Computed values

formula  symmetry  case  method  high-frequency dielectric constant used as input to AMSET
Cu$_{2}$PbO$_{2}$  C2/c  temperature: 600, bands: hse06, carriers: holes, doping: 19  perturbation theory (r²SCAN+U)  7.0
HgS  Pnma  temperature: 600, bands: hse06, carriers: electrons, doping: 19  perturbation theory (r²SCAN)  6.3
stannite ZnCu$_{2}$SiTe$_{4}$  I$\bar{4}$2m  temperature: 600, bands: hse06, carriers: holes, doping: 19  perturbation theory (r²SCAN)  11.2
VCu$_{2}$CsTe$_{4}$  C2  temperature: 600, bands: hse06, carriers: holes, doping: 19  perturbation theory (r²SCAN)  8.4
GaInTe$_{5}$  I$\bar{4}$  temperature: 600, bands: hse06, carriers: electrons, doping: 19  perturbation theory (r²SCAN)  11.6
SnPb$_{2}$CaTe$_{4}$  R$\bar{3}$m  temperature: 900, bands: hse06, carriers: electrons, doping: 19  perturbation theory (r²SCAN)  15.9
CdBa$_{2}$AsP  Cmc2$_{1}$  -  perturbation theory (r²SCAN)  9.1
Bi2MoO6  Pca21  temperature: 900, bands: hse06, carriers: electrons, doping: 19  perturbation theory (r²SCAN)  5.8